Computed values

Within r²SCAN+D3(BJ), InGaSe2 [P3m1] (at 0.5 GPa) is found to have a lowest zone-center optical phonon frequency (negative if imaginary) of 20.10 1/cm. GePdTe4 [P2/m] was studied in rVV10 (remark: doubtful: it relaxed to a cell whose proportions differ from the given one's by over 8%), where its lowest zone-center optical phonon frequency (negative if imaginary) equals 58.65 1/cm. Within MACE-MPA-0 (machine-learned potential), AgAlSe3Zn [Cm] is found to have a lowest zone-center optical phonon frequency (negative if imaginary) of 38.62 1/cm. Within rVV10, BrCl2Ga [C2/m] (at 1.5 GPa) is found to have a lowest zone-center optical phonon frequency (negative if imaginary) of 18.21 1/cm. Within PET-OMat-S (machine-learned potential), CdHgMn2Te4 [P3m1] (lattice fixed to that of CdHgZn2Te4) is found to have a lowest zone-center optical phonon frequency (negative if imaginary) of 19.56 1/cm. Within GGA-PBEsol, Cd2Hg2Se3Te [Pm] (ε_biax = +0.75% in the (100) plane) is found to have a lowest zone-center optical phonon frequency (negative if imaginary) of 21.33 1/cm. LaNi2TiZn [I-4m2] was studied in r²SCAN, where its lowest zone-center optical phonon frequency (negative if imaginary) equals 90.58 1/cm. Within GGA-PBEsol, Ag2Ir2Ni [R-3m] is found to have a lowest zone-center optical phonon frequency (negative if imaginary) of 52.44 1/cm.